rutile tin dioxide
functional: MACE-MPA-0 (machine-learned potential)
volume of the unit cell: 75.20 Å³
number of atoms in the cell: 6

Mn2InGa (space group P4/mmm)
functional: PBEsol
unit cell volume: 57.62 Å³
number of formula units Z: 1

MgCdHg8Se10 (space group P3m1)
functional: MACE-MPA-0 (machine-learned potential)
cell volume: 611.8 Å³
number of formula units Z: 1
volume per atom: 30.59 Å³

MnIr₇ (space group No. 225)
functional: r²SCAN
volume of the unit cell (Z = 4): 451.5 Å³

BeCdO₂ (space group No. 31)
functional: M06-SX
cell volume: 81.26 Å³
number of atoms in the cell: 8

Mg₂CuAgSb₂ (space group No. 115)
functional: LDA
unit cell volume: 121.7 Å³
number of formula units Z: 1

zirconium pentatelluride (space group No. 8)
functional: r2SCAN+rVV10
cell volume V (12 atoms): 392.8 Å³

lanthanum aluminum germanide (space group No. 109)
functional: PBE+D3(BJ)
volume of the unit cell: 274.6 Å³
number of formula units Z: 4

HfSSe (space group No. 62)
functional: PBEsol
remark: doubtful: two programs disagree under PBEsol
cell volume (Z = 4): 246.6 Å³

lanthanum niobate (space group No. 115)
functional: r²SCAN
volume of the unit cell (6 atoms): 75.50 Å³

BaMgIn2 (space group Fm-3m)
functional: B1WC
volume of the conventional unit cell (16 atoms): 458.5 Å³

ScSbO₄ (space group No. 65)
functional: r²SCAN
cell volume V (Z = 2): 142.2 Å³

Li₃AgBr₂ (space group No. 139)
functional: r²SCAN
conventional cell volume (12 atoms): 246.0 Å³
volume per atom: 20.50 Å³

LaAgSb2 (space group P4/nmm)
functional: vdW-DF2
volume of the unit cell: 240.2 Å³
number of atoms in the cell: 8
volume per atom: 30.02 Å³

LaCu₂ZnHg (space group No. 22)
functional: PET-OMat-S (machine-learned potential)
volume of the unit cell (20 atoms): 400.1 Å³

Ga₃AlBAs₅ (space group No. 160)
functional: r²SCAN
cell volume (hexagonal axes): 630.4 Å³
number of atoms in the cell: 30